1. Al1 Si4 Y4 in C2/m: r2SCAN bulk modulus 92 GPa
2. Al1 Hf2 in I4/mmm: HSE06 bulk modulus 118 GPa